Calculated properties

YCoFeSi2 (I-4m2) | PBEsol | conventional cell volume (10 atoms): 144.1 Å³
Ra3NBr3 (C2/m) | r²SCAN+rVV10 | conventional cell volume: 1064 Å³ | number of atoms in the cell: 28
ZrAl2 (P6222) | PET-OMat-S (machine-learned potential) | volume of the unit cell (9 atoms): 172.9 Å³
Rb₂VMnF₆ (Fm-3m) | SCAN | cell volume V: 588.1 Å³ | number of formula units Z: 4
CsCl-type TmAu | revPBE | unit-cell volume (Z = 1): 45.82 Å³
tungsten aluminium boride MAB phase | r2SCAN | cell volume: 138.2 Å³ | number of formula units Z: 4 | volume per atom: 11.52 Å³
Zn(OH)₂·3H₂O (P1) | r²SCAN+rVV10 | cell volume (Z = 1): 103.5 Å³
Cd₇HgO₈ (Cmmm) | r²SCAN+D3(BJ) | unit cell volume (32 atoms): 422.5 Å³ | volume per atom: 13.20 Å³